DFT results

Task: estimate the r²SCAN result for YIn₂N₃ (space group Pmn2₁, No. 31).
Answer: density 6.48 g/cm³ and cohesive energy 4.54 eV/atom